HSE06 gives HgO in R3m, no. 160 a cell volume V (hexagonal axes) of 316.1 Å³ and a number of formula units Z of 9.

HSE06 gives AgLiMoO4 in I-4, no. 82 a unit cell volume (14 atoms) of 226.6 Å³.

MACE-MPA-0 (machine-learned potential) predicts that CdMgTe4Zn2 in R3m, no. 160 has a conventional cell volume (hexagonal axes) of 785.8 Å³ and a number of atoms in the cell of 24.

r²SCAN+rVV10 predicts that Sc2SnTe5 in I4/mmm, no. 139 has a conventional cell volume (16 atoms) of 466.6 Å³ and a volume per atom of 29.16 Å³.

r²SCAN+rVV10 gives Cs3SbCl7 in P4/mbm a unit cell volume (22 atoms) of 743.2 Å³.

LDA gives BaCu2Si in R-3m, no. 166 a conventional cell volume (hexagonal axes, 12 atoms) of 240.1 Å³.

GGA-PBEsol predicts that AsCuNb6P in P-6, no. 174 has a unit cell volume of 145.0 Å³, a number of atoms in the cell of 9 and a volume per atom of 16.11 Å³.

LDA gives LaSnY2 in P4mm, no. 99 a unit cell volume (Z = 1) of 113.0 Å³.

PBE+D3(BJ) gives cubic BaCl2 in Fm-3m a cell volume of 387.1 Å³ and a number of formula units Z of 4.

rev-vdW-DF2 predicts that MoS6SnTa in P3m1, no. 156 has a volume of the conventional unit cell of 178.3 Å³ and a number of atoms in the cell of 9.

r²SCAN predicts that Sc3AlO in Pm-3m has a unit cell volume (5 atoms) of 83.50 Å³.

GGA-PBEsol gives BaCu4Sr in Immm, no. 71 a unit cell volume of 267.9 Å³ and a number of formula units Z of 2.

SevenNet-l3i5 (machine-learned potential) gives Mg3ZnSi2O8 in R-3m a cell volume V (hexagonal axes) of 410.7 Å³ and a number of formula units Z of 3.

r²SCAN+D3(BJ) gives C6H4BrNO in P21, no. 4 a conventional cell volume (Z = 2) of 308.6 Å³ and a volume per atom of 11.87 Å³.

SevenNet-0 (machine-learned potential) predicts that InO2Y in Pmmm, no. 47 has a cell volume V of 58.77 Å³, a number of atoms in the cell of 4 and a volume per atom of 14.69 Å³.

r²SCAN gives CoFe2Sn3 in Cmmm, no. 65 a unit cell volume (Z = 2) of 219.0 Å³ and a volume per atom of 18.25 Å³.

PET-OMAD-S (machine-learned potential) gives Ag2CuS4Sb in I-42m, no. 121 a volume of the conventional unit cell (Z = 2) of 346.3 Å³.

optB88-vdW gives Hf2O8TiZr in P-1, no. 2 a unit cell volume of 147.0 Å³, a number of formula units Z of 1 and a volume per atom of 12.25 Å³.

r²SCAN predicts that SnTi2 in P63/mmc, no. 194 has a unit cell volume of 109.1 Å³ and a number of formula units Z of 2.

GGA-PBEsol gives Nb4Mo in I4/m a conventional cell volume of 170.1 Å³, a number of formula units Z of 2 and a volume per atom of 17.01 Å³.

r²SCAN predicts that Nb4Si5V2 in Ibam, no. 72 has a cell volume V (Z = 4) of 642.4 Å³ and a volume per atom of 14.60 Å³.

r²SCAN gives Fe5Na2O8 in C2, no. 5 a volume of the conventional unit cell (Z = 2) of 402.0 Å³.

r²SCAN gives monoclinic C2Ca-III a unit cell volume of 193.8 Å³ and a number of formula units Z of 4.

r²SCAN gives PZr3 in I-4, no. 82 a unit cell volume of 634.9 Å³, a number of atoms in the cell of 32 and a volume per atom of 19.84 Å³.